When TiTaAl6 (space group P4/mmm) is calculated with r²SCAN, the energy above hull is 2 meV/atom, the cohesive energy is 4.68 eV/atom, the states at Fermi level is 0.25 per eV per atom, the unenhanced Sommerfeld coefficient is 4.64 mJ/(mol K²), the density is 5.18 g/cm³ and the formation energy with spin-orbit coupling is -0.401 eV/atom.
We ran r²SCAN on ScHf2Fe (space group Cmcm, no. 63) and found that its energy above hull is 111 meV/atom, its cohesive energy is 5.34 eV/atom, its states at Fermi level is 0.95 per eV per atom, its unenhanced Sommerfeld coefficient is 8.92 mJ/(mol K²), its density is 9.60 g/cm³ and its formation energy with spin-orbit coupling is 0.005 eV/atom.